Calculated properties

At the r²SCAN level, BaPt3GeSb [Cmcm] shows an energy above hull (E_hull) of 91 meV/atom, an atomization energy per atom of 4.95 eV atom⁻¹, a Fermi-level density of states of 0.37 per eV per atom, an unrenormalised electronic heat capacity coefficient of 5.22 mJ/(mol K²), a density of 10.13 g/cm^3 and a SOC-corrected formation energy of -0.648 eV atom⁻¹.
At the r2SCAN, harmonic, at constant volume level, LuHfN2 [R-3m, No. 166] shows a CV(298 K) from r2SCAN harmonic phonons of 79.6 J/(mol K).